First-principles data

| formula | space group | theory | remark | magnetic moment per formula unit [μB] |
|---|---|---|---|---|
| strontium digallide | P6/mmm, hexagonal | DFT (r2SCAN) | - | 0.00 |
| Mn4TaNbO9 | P3c1 | DFT (r2SCAN) | another spin order may be lower | 20.00 |
| elpasolite CeLiCs2Br6 | - | r2SCAN+U | - | 1.0 |
| AlIn2Tl3Se6 | I4/mcm, tetragonal | r2SCAN+rVV10 | - | 0.00 |
| NiNbTi | Fddd, orthorhombic | DFT (r2SCAN) | - | 0.21 |
| PdCoFeMn | I-4m2, tetragonal | PBEsol+SOC | not the ground state | 4.79 |
| CoFe2MnB2 | Cm, monoclinic | DFT (PBE) | another spin order may be lower | 5.36 |
| TcNb4Eu5O20 | C2/c, monoclinic | DFT (r2SCAN) | the magnetic order is undecided | 32.00 |
| Ge5Te2S8 | P-4, tetragonal | DFT (r2SCAN) | - | 0.00 |
| PdNi | R-3m | DFT (PBEsol) | - | 1.07 |
| La3Ru4Fe4B6 | Fmm2 | DFT (PBEsol) | another spin order may be lower | 2.68 |
| AsO2 | Pnma | r2SCAN+rVV10 | - | 0.00 |
| LaTi2Al20 | Fd-3m | B3LYP | - | 0.00 |
| dichromium pentoxide | C2/m, monoclinic | hybrid DFT (HSE06) | - | 0.00 |
| MgLaH5 | Cmcm, orthorhombic | DFT (r2SCAN) | - | 0.00 |
| Zr2Mn | C2/m | DFT (r2SCAN) | - | 0.00 |